With r2SCAN, we obtain for Sc6C2OS3 (C2/m) an elastic constant (C46) of 10.0 GPa.
Calculations on RbSF5 (Pnma) with r2SCAN yield an elastic constant (C44) of 6.5 GPa, an elastic constant (C55) of 4.5 GPa and an elastic constant (C66) of 11.6 GPa.
Calculations on intermetallic Ag3Au (I4/mmm, No. 139) with r2SCAN yield an elastic constant (C11) of 137 GPa, an elastic constant (C12) of 103 GPa, an elastic constant (C13) of 103 GPa, an elastic constant (C33) of 137 GPa, an elastic constant (C44) of 44.0 GPa and an elastic constant (C66) of 43.0 GPa.